Task: estimate the rev-vdW-DF2 result for TiTaS2Se2 (C2/m, monoclinic).
Answer: formation energy -1.16 eV per atom

Q: What does revTPSS give for Rb2KAlF6 (P-3m1, trigonal) (remark: doubtful: it includes the strain energy of another functional's geometry)?
A: The formation energy is -3.12 eV per atom.